Simulation summary

thenardite-type cadmium orthosilicate; rVV10; volume of the unit cell 728.0 Å³; number of formula units Z 8; volume per atom 13.00 Å³
lead selenide (I4/mmm, No. 139); rVV10; cell volume (Z = 2) 121.7 Å³
BaSr₄Te₅ (I4/mmm, No. 139); mBEEF; conventional cell volume (20 atoms) 796.1 Å³; volume per atom 39.80 Å³
zinc silicon nitride (R3m, No. 160); PBE; unit cell volume (hexagonal axes, 12 atoms) 129.4 Å³
TiTa2Ru (Immm); optB88-vdW; unit cell volume (Z = 2) 131.7 Å³
GaW₂C (P6₃/mmc, No. 194); optB88-vdW; unit cell volume (8 atoms) 109.1 Å³
TlRuS₂O₈ (C2/m, No. 12); r²SCAN; unit cell volume 345.1 Å³; number of formula units Z 2
BiZr₂La₂Sb (Fmm2, No. 42); HSEsol; cell volume 666.9 Å³; number of atoms in the cell 24
TaAuN₂ (R3̄m, No. 166); r²SCAN+rVV10; unit-cell volume (hexagonal axes) 158.8 Å³; number of formula units Z 3
CuPd₂Pt (Cmcm, No. 63); r²SCAN+D3(BJ); cell volume (16 atoms) 224.2 Å³
Ru₂FeMn₃As₃ (Amm2, No. 38); PBE; unit-cell volume 256.9 Å³; number of atoms in the cell 18; volume per atom 14.27 Å³
AlGaZn₃ (P6₃mc, No. 186); PET-OMat-S (machine-learned potential); unit cell volume (Z = 2) 161.7 Å³
PdIn (Pm-3m); r²SCAN-L; unit cell volume (Z = 1) 35.59 Å³; volume per atom 17.79 Å³
ZnCdTe₂ (P4̄m2, No. 115); Stillinger-Weber (force field); unit cell volume (4 atoms) 124.2 Å³; volume per atom 31.05 Å³
Al₂TeSe (R3m, No. 160); PBE+D3(BJ); volume of the unit cell (hexagonal axes) 329.5 Å³; number of formula units Z 3
TlSr2Cr2OsO12 (C2/c); r²SCAN; conventional cell volume 1077 Å³; number of formula units Z 4
Mg₃GeO (Imma, No. 74); HSE06; unit-cell volume (Z = 4) 297.1 Å³
RuHgBr₆ (C2/m, No. 12); r²SCAN+rVV10; unit cell volume (Z = 2) 463.7 Å³
Au₂PdTi (Pmmn, No. 59); EAM (force field); volume of the conventional unit cell (8 atoms) 135.4 Å³
TiNb2Si2 (P4/mbm); PBEsol; unit-cell volume 152.6 Å³; number of atoms in the cell 10
Li2SrTa2O7 (I4/mmm); LDA; conventional cell volume (24 atoms) 274.9 Å³
Au2Cd3 (P-3m1); r²SCAN; conventional cell volume (5 atoms) 106.2 Å³
La2CdO2S2 (P42/nmc); r²SCAN; unit-cell volume 290.6 Å³; number of atoms in the cell 14
Zn₅S₂Se₃ (R3m, No. 160); PBEsol; volume of the conventional unit cell (hexagonal axes) 632.0 Å³; number of formula units Z 3